Task: estimate the r²SCAN+rVV10 result for triclinic C15H14O2 in P-1.
Answer: E above hull 158 meV per atom, cohesive energy 5.12 eV atom⁻¹ and density 1.34 g/cm^3

Q: What does r²SCAN+rVV10 give for Cd2GeBr6 in P-31m?
A: The E above hull is 10 meV per atom, the cohesive energy is 2.61 eV atom⁻¹ and the density is 4.95 g/cm^3.

Task: estimate the r²SCAN+rVV10 result for LiUI6 in C2.
Answer: E above hull 7 meV per atom, cohesive energy 3.07 eV atom⁻¹, density 5.27 g/cm^3 and ΔEf with SOC -1.035 eV atom⁻¹

Task: estimate the DFT (r2SCAN) result for trigonal cesium actinium neptunium oxide (Cs3AcNp2O9) in P-3m1.
Answer: E above hull 41 meV per atom, cohesive energy 5.55 eV atom⁻¹, density 7.67 g/cm^3 and ΔEf with SOC -2.921 eV atom⁻¹

Q: What does r²SCAN+rVV10 give for AgPSe3 in C2/m?
A: The E above hull is 15 meV per atom, the cohesive energy is 3.06 eV atom⁻¹ and the density is 5.32 g/cm^3.

Q: What does DFT (r2SCAN) give for monoclinic B2CdH4O6 in C2/c?
A: The E above hull is 4 meV per atom, the cohesive energy is 4.77 eV atom⁻¹ and the density is 3.83 g/cm^3.

Q: What does DFT (r2SCAN) give for SrGa4O7 in C2/c?
A: The E above hull is 4 meV per atom, the cohesive energy is 5.06 eV atom⁻¹ and the density is 4.65 g/cm^3.

Q: What does r²SCAN+rVV10 give for tetragonal GeSe4Sn in P-42c?
A: The E above hull is 39 meV per atom, the cohesive energy is 3.39 eV atom⁻¹, the density is 4.93 g/cm^3 and the ΔEf with SOC is -0.332 eV atom⁻¹.

Q: What does r²SCAN+rVV10 give for orthorhombic cesium praseodymium silver telluride (CsPr2Ag3Te5) in Cmcm (remark: 4f levels left out)?
A: The E above hull is 0.0 meV per atom, the density is 6.45 g/cm^3 and the ΔEf with SOC is -1.062 eV atom⁻¹.

Q: What does DFT (r2SCAN) give for cubic lithium copper titanium selenide (LiCu3TiSe4) in P-43m?
A: The E above hull is 0.0 meV per atom, the cohesive energy is 3.94 eV atom⁻¹ and the density is 5.01 g/cm^3.

Q: What does r²SCAN+U give for monoclinic F3LiO2V2 in Cc?
A: The E above hull is 59 meV per atom and the density is 3.80 g/cm^3.

Q: What does r²SCAN+rVV10 give for monoclinic As2I3PSr6 in C2/m?
A: The E above hull is 0.0 meV per atom, the cohesive energy is 3.84 eV atom⁻¹, the density is 4.30 g/cm^3 and the ΔEf with SOC is -1.691 eV atom⁻¹.

Task: estimate the r²SCAN+rVV10 result for CsMgScS3 in Cmcm.
Answer: E above hull 38 meV per atom, cohesive energy 4.54 eV atom⁻¹ and density 3.20 g/cm^3

Task: estimate the r²SCAN+rVV10 result for C6H8N4O4 in Cc.
Answer: E above hull 383 meV per atom, cohesive energy 4.58 eV atom⁻¹ and density 1.74 g/cm^3

Q: What does DFT (r2SCAN) give for monoclinic potassium mercury beryllium fluoride (KHgBe2F8) in C2/m?
A: The E above hull is 78 meV per atom, the cohesive energy is 3.97 eV atom⁻¹, the density is 3.95 g/cm^3 and the ΔEf with SOC is -2.645 eV atom⁻¹.

Q: What does DFT (r2SCAN) give for trigonal potassium silver platinum fluoride (KAgPtF6) in P-31c?
A: The E above hull is 36 meV per atom, the cohesive energy is 3.51 eV atom⁻¹, the density is 5.57 g/cm^3 and the ΔEf with SOC is -1.896 eV atom⁻¹.